Calculated properties

orthorhombic NiAlB in Cmcm, #63 by GGA-PBE => total magnetic moment 0.00 μB/formula unit